DFT results

Calculations on BaAu2Zn6 [P4/mmm] with DFT (r2SCAN) yield a unit cell volume of 170.1 Å³ and a number of formula units Z of 1.
With DFT (PBEsol), we obtain for NbFePd4 [Cmmm] a volume of the conventional unit cell (Z = 2) of 172.6 Å³ and a volume per atom of 14.39 Å³.
Calculations on LiCoSc2 [Fm-3m, cubic] with WC yield a unit cell volume of 257.4 Å³ and a number of atoms in the cell of 16.
With DFT (r2SCAN), we obtain for Mn6Cu2Ga [I4/mmm, tetragonal] a conventional cell volume of 247.1 Å³, a number of formula units Z of 2 and a volume per atom of 13.73 Å³.
With DFT-LDA, we obtain for IrCoAl2 [Fm-3m, cubic] a unit cell volume (Z = 4) of 195.5 Å³.
With DFT (PBE), we obtain for HfSSe [R3m, rhombohedral] a unit cell volume (hexagonal axes, 36 atoms) of 891.5 Å³.
With DFT-LDA, we obtain for WPt3 [I4/mmm, tetragonal] a unit cell volume of 117.7 Å³ and a number of atoms in the cell of 8.
Calculations on AuInSn [P4/nmm, tetragonal] with hybrid DFT (HSE06) yield a volume of the unit cell of 138.5 Å³ and a number of formula units Z of 2.
Calculations on La8Hf15Ir16Cu [P-4m2, tetragonal] with DFT (PBEsol) yield a volume of the unit cell of 864.8 Å³, a number of formula units Z of 1 and a volume per atom of 21.62 Å³.
Calculations on BaZrCl6 [R-3, rhombohedral] with DFT (PBE) yield a volume of the conventional unit cell (hexagonal axes, Z = 3) of 795.1 Å³ and a volume per atom of 33.13 Å³.
With r2SCAN+rVV10, we obtain for Sc6As2S [C2/m] a unit-cell volume (Z = 2) of 362.8 Å³ and a volume per atom of 20.15 Å³.
With hybrid DFT (HSE06), we obtain for TlMgSbBr6 [P-31m, trigonal] a cell volume of 693.0 Å³ and a number of atoms in the cell of 18.